compound; functional; result
GaS/GaGeTe bilayer; HSE06 with r2SCAN's spin-orbit shift; "calculated band gap of GaGeTe 1.58 eV; calculated band gap of GaS 3.30 eV"
PtTeSe/PtSe2 bilayer; HSE06 with r2SCAN's spin-orbit shift; "calculated band gap of PtSe2 1.74 eV; calculated band gap of PtTeSe 1.13 eV"
BiClTe on MgAl2Se4; HSE06 with r2SCAN's spin-orbit shift; "calculated band gap of MgAl2Se4 2.10 eV; calculated band gap of BiClTe 1.54 eV"
PtSeS/BiOBr bilayer; HSE06 with r2SCAN's spin-orbit shift; "calculated band gap of BiOBr 3.083 eV; calculated band gap of PtSeS 2.111 eV"